Calculated properties

HSE06 + spin-orbit coupling predicts that hole carriers in tetragonal BaC$_{2}$ (space group I4/mmm, tetragonal) has a S at carrier concentration 1e+18 cm⁻³ and T = 600 K of 854 μV/K, a S at carrier concentration 1e+19 cm⁻³ and T = 600 K of 656 μV/K, a S at carrier concentration 1e+20 cm⁻³ and T = 600 K of 457 μV/K and a S at carrier concentration 1e+21 cm⁻³ and T = 600 K of 256 μV/K.